Calculated properties

At the r2SCAN level, Cm(CN₂)F [Cmcm] shows a nearest neighbours (C–N) of 1.22 Å and a nearest neighbours (Cm–F) of 2.47 Å.
According to r2SCAN, intermetallic Cu₃Ag [P-1] has a nearest neighbours (Cu–Cu) of 2.51 Å and a nearest neighbours (Cu–Ag) of 2.61 Å.
At the r2SCAN level, intermetallic MgMoNi₁₄ [P4/mmm] shows a nearest neighbours (Ni–Ni) of 2.45 Å, a nearest neighbours (Mg–Ni) of 2.50 Å and a nearest neighbours (Mo–Ni) of 2.50 Å.
At the r2SCAN+U+rVV10 level, NaMnBr₃ (sodium manganese bromide) [R-3] shows a nearest neighbours (Mn–Br) of 2.68 Å and a nearest neighbours (Na–Br) of 2.86 Å.
According to r2SCAN+U, MgFeGaO4 [Imma] has a nearest neighbours (Mg–O) of 1.97 Å, a nearest neighbours (Ga–O) of 2.00 Å and a nearest neighbours (Fe–O) of 2.03 Å.
According to r2SCAN, Ca₂ScRhO₆ (calcium scandium rhodium oxide) [P2₁/c] has a nearest neighbours (Rh–O) of 1.95 Å, a nearest neighbours (Sc–O) of 2.07 Å and a nearest neighbours (Ca–O) of 2.33 Å.
At the r2SCAN level, AuCu3-type Sn₃Yb shows a nearest neighbours (Yb–Sn) of 3.31 Å.
At the r2SCAN level, intermetallic SrAgAuZn₂ [Imm2] shows a nearest neighbours (Au–Zn) of 2.56 Å, a nearest neighbours (Ag–Zn) of 2.57 Å, a nearest neighbours (Zn–Zn) of 2.64 Å and a nearest neighbours (Sr–Au) of 3.28 Å.
According to r2SCAN+rVV10, CuNb₂S₆ (copper niobium sulfide) [C2/m] has a nearest neighbours (Cu–S) of 2.25 Å and a nearest neighbours (Nb–S) of 2.48 Å.
According to r2SCAN, Na₄WO₅ (sodium tungsten oxide) [P-1] has a nearest neighbours (W–O) of 1.85 Å and a nearest neighbours (Na–O) of 2.27 Å.
At the r2SCAN level, intermetallic LaRh₂Al₂ [P4/nmm] shows a nearest neighbours (Rh–Al) of 2.46 Å and a nearest neighbours (La–Rh) of 3.25 Å.
According to r2SCAN, ordered Hf₀.₅Ti₀.₅W₇ [Cmmm] has a nearest neighbours (W–W) of 2.70 Å, a nearest neighbours (Hf–W) of 2.76 Å and a nearest neighbours (Ti–W) of 2.76 Å.